Computed values

Within r²SCAN, BeCO₃ (space group Ama2) is found to have a total magnetic moment per formula unit of 0.00 μB. Within r²SCAN, Rb3VSe4 (space group I-43m) is found to have a magnetic moment of 0.00 μB/formula unit. Within r²SCAN, Nb₂₄O₂₅ (space group P4/mmm) is found to have a total magnetic moment of 0.00 μB per formula unit. Within r²SCAN, CaMn₂As₂ (space group P2₁/m) (remark: another spin order may be lower) is found to have a magnetic moment per formula unit of 8.43 μB. Ba₂CuO₂Br₂ (space group I4/mmm) was studied in r2SCAN+rVV10, where its magnetic moment equals 0.00 μB per formula unit. Within r²SCAN, Sc₂Pd₃ (space group Cmcm) is found to have a total spin moment per formula unit of 0.00 μB. Sc2Zn3 (space group Cmcm) was studied in r²SCAN (remark: the magnetic order is undecided), where its magnetic moment equals 0.00 μB/formula unit. Co2NiPt3 (space group C2/m) was studied in r²SCAN, where its magnetic moment equals 5.89 μB per formula unit. Hg₃(BF₄)F (space group I-4) was studied in optB86b-vdW, where its net moment equals 0.00 μB per formula unit. LiUN2 (space group I41/amd) was studied in r²SCAN, where its net moment per formula unit equals 0.00 μB. Ta9C8O2 (space group R-3m) was studied in r2SCAN+rVV10, where its total spin moment equals 0.00 μB/formula unit. Within WC, CoCu₂ (space group Fm-3m) (remark: another spin order may be lower) is found to have a magnetic moment of 1.59 μB/formula unit.